InAsO3 (space group R3m) by AFQMC on the volume (with the RPA's size correction) => bulk modulus by AFQMC 93.1 GPa, volume by AFQMC 15.37 Å³ per atom, correction by AFQMC to the volume -1.3 %
Mg2SnGeN4 (space group I-42m) by AFQMC on the volume (with the RPA's size correction) => bulk modulus by AFQMC 151.6 GPa, volume by AFQMC 12.73 Å³ per atom, correction by AFQMC to the volume 0.2 %